Computed values

- ordered Sr1.5Ca0.5Zn (space group P4/mmm): PBEsol unit cell volume (6 atoms) 202.3 Å³
- RhPtFeGe (space group F-43m): HISS (remark: doubtful) cell volume V 224.1 Å³, number of formula units Z 4, volume per atom 14.01 Å³
- silver bismuth telluride (AgBiTe2) (space group R-3m): r2SCAN cell volume (hexagonal axes, Z = 3) 355.9 Å³
- Mg5Ag6Ga (space group Immm): HISS unit cell volume (24 atoms) 433.6 Å³
- Co2Ru4Ge2Si (space group Amm2): r2SCAN+rVV10 unit cell volume (Z = 2) 235.5 Å³, volume per atom 13.08 Å³
- TaNb6In (space group Pm-3): r2SCAN unit cell volume (Z = 1) 147.9 Å³
- rock-salt HfC (space group Fm-3m): PBE unit cell volume (8 atoms) 100.8 Å³
- CuAg2F8 (space group P2_1/c): r2SCAN cell volume V 293.5 Å³, number of formula units Z 2
- BeMg2BN3 (space group P6_3/mmc): PBEsol unit cell volume 150.6 Å³, number of atoms in the cell 14, volume per atom 10.76 Å³
- Ti3NiSi8 (space group Amm2): r2SCAN conventional cell volume 344.4 Å³, number of formula units Z 2, volume per atom 14.35 Å³
- Tl2Cu(SeO4)2·6H2O Tutton's salt: r2SCAN+U cell volume V (62 atoms) 711.1 Å³, volume per atom 11.47 Å³
- In2Al4As5Bi (space group P3m1): PBEsol conventional cell volume 311.7 Å³, number of formula units Z 1
- FeNb2S4 (space group Pc): r2SCAN+rVV10 volume of the unit cell (14 atoms) 239.0 Å³
- Cu5Se3 (space group P4_2/mnm): HSE06+D3 cell volume 517.1 Å³, number of atoms in the cell 32
- Co3YB2 (space group P6/mmm): HSE06 cell volume (Z = 1) 63.06 Å³
- CuSrBaP2 (space group Cmc2_1): LDA (remark: doubtful: it relaxed to a cell whose proportions differ from the given one's by over 8%) cell volume V (Z = 4) 490.9 Å³
- dhcp aluminum (space group P6_3/mmc): PBE volume of the conventional unit cell (4 atoms) 66.18 Å³
- YCa3Te4 (space group P4/mmm): r2SCAN cell volume (Z = 1) 251.0 Å³
- Ir2K3O6 (space group R-3): r2SCAN unit cell volume (hexagonal axes) 1073 Å³, number of formula units Z 6
- PbFCl-type calcium hydride bromide: HSE06+D3 volume of the unit cell (6 atoms) 109.9 Å³, volume per atom 18.32 Å³
- InGaBSb3 (space group Cc): HISS unit cell volume 619.8 Å³, number of formula units Z 4, volume per atom 25.83 Å³
- Al2Si2TeSe (space group P2/m): LDA volume of the conventional unit cell 294.1 Å³, number of formula units Z 2
- Pd2SrAs2 (space group I4/mmm): r2SCAN unit-cell volume 199.4 Å³, number of atoms in the cell 10, volume per atom 19.94 Å³
- ScKSe2 (space group R-3m): r2SCAN unit cell volume (hexagonal axes) 313.3 Å³, number of formula units Z 3
- Zn12Mg4AcNaN12 (space group P3): HSEsol volume of the conventional unit cell 347.7 Å³, number of atoms in the cell 30
- AlTlPAs (space group Cc): PBEsol volume of the conventional unit cell (Z = 4) 395.0 Å³, volume per atom 24.69 Å³
- RhMgAc2O6 (space group P2_1/c): r2SCAN unit cell volume (20 atoms) 255.2 Å³, volume per atom 12.76 Å³
- Nb7Mo3 (space group C2/m): r2SCAN cell volume V 343.1 Å³, number of formula units Z 2
- Ni4Ti3P4 (space group Immm): r2SCAN unit cell volume 271.3 Å³, number of atoms in the cell 22, volume per atom 12.33 Å³
- In3PtLaMg (space group Pmma): r2SCAN unit cell volume 278.3 Å³, number of atoms in the cell 12, volume per atom 23.19 Å³
- In5Nb2 (space group P4/mbm): r2SCAN unit-cell volume (Z = 2) 303.0 Å³
- witherite (barium carbonate) (space group Pnma): r2SCAN+D3 cell volume V (Z = 4) 301.0 Å³